According to r²SCAN, the calcium bismuth oxide Ca2Bi2O5 in P21/c, No. 14 has a unit cell volume (Z = 2) of 283.9 Å³ and a volume per atom of 15.77 Å³.
According to HSE, Rb2Pd3S4 in Fddd has a unit cell volume of 1836 Å³, a number of atoms in the cell of 72 and a volume per atom of 25.50 Å³.
At the r²SCAN level, PtSc16Si15O56 in R-3m, No. 166 shows a cell volume V (hexagonal axes, Z = 3) of 2434 Å³ and a volume per atom of 9.220 Å³.
At the DFT-LDA level, Ni3AlBi intermetallic in P-6m2, No. 187 shows a unit cell volume (5 atoms) of 73.25 Å³.